{"compound": "Mg₃Mn₃Fe₁₀As₈", "space_group": "P4mm, #99", "method": "r2SCAN", "unit cell volume (Z = 1) [Å³]": 364.1, "volume per atom [Å³]": 15.17}
{"compound": "Zn₂Cd₂STe₃", "space_group": "C2, #5", "method": "r²SCAN+D4+SOC", "unit cell volume [Å³]": 459.6, "number of formula units Z": 2, "volume per atom [Å³]": 28.72}